| Compound | Space group | Method | Result |
|---|---|---|---|
| RuFeMg$_2$As$_2$ | No. 12 | r2SCAN | mean Bader basin volume (Mg) 6.2 Å³; mean Bader basin volume (Fe) 12.9 Å³; mean Bader basin volume (Ru) 19.1 Å³; mean Bader basin volume (As) 27.7 Å³ |
| Fe$_2$La$_5$B$_6$ | No. 166 | r2SCAN | mean Bader basin volume (La) 28.3 Å³; mean Bader basin volume (Fe) 16.3 Å³; mean Bader basin volume (B) 8.8 Å³ |
| Sn$_3$Rh$_4$La$_2$Ca | No. 115 | r2SCAN | mean Bader basin volume (Ca) 12.8 Å³; mean Bader basin volume (La) 23.3 Å³; mean Bader basin volume (Rh) 24.0 Å³; mean Bader basin volume (Sn) 22.7 Å³ |
| PtMo$_3$V$_4$ | No. 123 | r2SCAN | mean Bader basin volume (V) 10.2 Å³; mean Bader basin volume (Mo) 17.2 Å³; mean Bader basin volume (Pt) 21.4 Å³ |
| RuInCa$_2$O$_6$ | No. 14 | r2SCAN | mean Bader basin volume (Ca) 11.5 Å³; mean Bader basin volume (In) 11.2 Å³; mean Bader basin volume (Ru) 9.7 Å³; mean Bader basin volume (O) 12.9 Å³ |
| GaMnTeO$_6$ | No. 15 | r2SCAN+U | mean Bader basin volume (Mn) 8.4 Å³; mean Bader basin volume (Ga) 6.8 Å³; mean Bader basin volume (Te) 8.4 Å³; mean Bader basin volume (O) 12.1 Å³ |
| PtPdSc | No. 194 | r2SCAN | mean Bader basin volume (Sc) 9.7 Å³; mean Bader basin volume (Pd) 18.4 Å³; mean Bader basin volume (Pt) 21.0 Å³ |
| InPd$_5$Y$_{12}$ | No. 71 | r2SCAN | mean Bader basin volume (Y) 21.9 Å³; mean Bader basin volume (Pd) 33.3 Å³; mean Bader basin volume (In) 47.9 Å³ |
| Au2SiTe3 | Imm2 | r2SCAN+rVV10 | mean Bader basin volume (Au) 28.4 Å³; mean Bader basin volume (Si) 18.9 Å³; mean Bader basin volume (Te) 33.0 Å³ |
| In$_2$ScBiO$_6$ | No. 146 | r2SCAN | mean Bader basin volume (Bi) 17.6 Å³; mean Bader basin volume (Sc) 8.8 Å³; mean Bader basin volume (In) 12.0 Å³; mean Bader basin volume (O) 13.8 Å³ |
| BaGa3Cr9O19 | P63mc | r2SCAN+U | mean Bader basin volume (Ba) 21.1 Å³; mean Bader basin volume (Ga) 8.6 Å³; mean Bader basin volume (Cr) 7.6 Å³; mean Bader basin volume (O) 11.6 Å³ |
| Pd$_8$MnAs$_2$ | No. 8 | r2SCAN | mean Bader basin volume (Mn) 11.8 Å³; mean Bader basin volume (Pd) 16.2 Å³; mean Bader basin volume (As) 14.2 Å³ |
| SnIn$_2$Ag$_9$ | No. 123 | r2SCAN | mean Bader basin volume (Ag) 18.3 Å³; mean Bader basin volume (In) 18.5 Å³; mean Bader basin volume (Sn) 20.6 Å³ |
| Tb(SO4)F·H2O | P21/c | r2SCAN | mean Bader basin volume (Tb) 13.4 Å³; mean Bader basin volume (H) 1.7 Å³; mean Bader basin volume (S) 3.3 Å³; mean Bader basin volume (O) 14.3 Å³; mean Bader basin volume (F) 13.7 Å³ |
| Ga$_3$La$_2$Ge | No. 25 | r2SCAN | mean Bader basin volume (La) 24.1 Å³; mean Bader basin volume (Ga) 22.4 Å³; mean Bader basin volume (Ge) 25.5 Å³ |
| Hg₂CrPaO₆ | #148 | r2SCAN+U | mean Bader basin volume (Hg) 18.1 Å³; mean Bader basin volume (Cr) 7.7 Å³; mean Bader basin volume (Pa) 15.1 Å³; mean Bader basin volume (O) 11.9 Å³ |